Calculated properties

crystal & space group & theory & result \\
\hline
Al2AsP & P3m1, trigonal & PBEsol & unit cell volume 86.82 Å³; number of formula units Z 1 \\
InN3ScY & I4mm, tetragonal & SevenNet-0+D3(BJ) (machine-learned potential) & unit cell volume (12 atoms) 155.0 Å³ \\